PET-OMat-S (machine-learned potential) predicts that monoclinic Al<sub>3</sub>InAsSb<sub>3</sub> in Cm, #8 (under 2 GPa) has a volume per atom of 28.7 A^3/atom.
DFT (r2SCAN) predicts that tetragonal Pt<sub>4</sub>NiBa<sub>2</sub>Sb<sub>3</sub> in P-4m2, #115 has a main component V<sub>zz</sub> of the EFG tensor at Ba of 1.82 ×10²¹ V/m², an EFG asymmetry parameter η at the Ba site of 0.80, an absolute value of the nuclear quadrupole coupling constant of barium of 10.4 MHz, a max. NQR freq. (Ba) of 5.72 MHz and a main component V<sub>zz</sub> of the EFG tensor at Ni of 3.36 ×10²¹ V/m².
DFT (r2SCAN) predicts that cubic SnIr<sub>2</sub>Mn in Fm-3m, #225 has an electronic DOS in a window of about ±0.2 eV centered on the Fermi energy of 0.284 states/eV per atom, a mean magnitude of the group velocity on the Fermi surface of 5.700 10⁵ m/s, a spin polarisation in the vicinity of the Fermi level of 91.42 % and a maximum site-projected spin moment of 3.960 Bohr magnetons.
DFT (r2SCAN) gives tetragonal Ga<sub>4</sub>Ru<sub>5</sub>Sc in P4/mmm, #123 a reflection dip wavelength λ<sub>dip</sub> of 620 nm and a reflectivity at the dip wavelength of 33 %.
r2SCAN+rVV10 gives triclinic C<sub>14</sub>H<sub>24</sub>F<sub>4</sub>N<sub>4</sub>Ti in P-1, #2 a formation energy relative to the convex hull of 143 meV per atom, a crystal binding energy relative to isolated atoms of 4.56 eV/atom and a crystal density of 1.59 g/cm³.
EAM (force field) gives tetragonal CuAg<sub>3</sub> in P4/mmm, #123 a volume per atom of 16.0 A^3/atom.
DFT (r2SCAN) predicts that K2HgSe2 in C2/m has a CBM effective mass of 0.39 m_e.
r2SCAN+rVV10 gives Nb(110) on BaO-ended BaTiO3(001) (cubic perovskite structure) (remark: the interface didn't stay intact; this method failed a lab check: a work of adhesion's change between two substrates) a work of separation W<sub>sep</sub> of 1.10 J/m^2, a work of adhesion (capped at twice the metal surface energy) of 1.10 J/m^2 and a Young contact angle θ<sub>Y</sub> of 124 °.